Li<sub>7</sub>N<sub>2</sub>Cl (No. 160) by r²SCAN -> total magnetic moment 0.00 μB/formula unit
Nb<sub>2</sub>CaO<sub>4</sub> (No. 60) by HSE06 -> total magnetic moment 0.00 μB/formula unit
Ca3Al3N5 (P-1) by r²SCAN -> total magnetic moment 0.00 μB/formula unit
Y<sub>2</sub>GeCl<sub>2</sub> (No. 164) by HSEsol -> total magnetic moment 0.00 μB/formula unit
LiNbO3-type ScFeO<sub>3</sub> by HSE06 -> total magnetic moment 0.00 μB/formula unit
Rb2OsO2Br4 (I4/mmm) by r²SCAN+rVV10 -> total magnetic moment 0.00 μB/formula unit
Co<sub>2</sub>Hf<sub>3</sub> (No. 71) by r²SCAN -> total magnetic moment 0.00 μB/formula unit
LiSmSe2 (R-3m) by r²SCAN (remark: other calculations of this phase find no net moment) -> total magnetic moment 5.00 μB/formula unit
Ga<sub>2</sub>Pd<sub>9</sub>Ta (No. 123) by r²SCAN -> total magnetic moment 0.00 μB/formula unit
Ca2Hf7O16 (P-31c) by r²SCAN -> total magnetic moment 0.00 μB/formula unit
Th<sub>5</sub>La<sub>4</sub>Pb<sub>4</sub>O<sub>20</sub> (No. 63) by r²SCAN -> total magnetic moment 0.00 μB/formula unit
GaMgCaN (No. 59) by r²SCAN+rVV10 -> total magnetic moment 0.00 μB/formula unit
VCrAsO<sub>6</sub> (No. 149) by r²SCAN -> total magnetic moment 0.00 μB/formula unit
ZrCuGe (Pnma) by r²SCAN -> total magnetic moment 0.00 μB/formula unit
MgGa2Se4 (P-3m1) by r²SCAN+rVV10 -> total magnetic moment 0.00 μB/formula unit
KCuF5 (P4/nmm) by r²SCAN -> total magnetic moment 0.00 μB/formula unit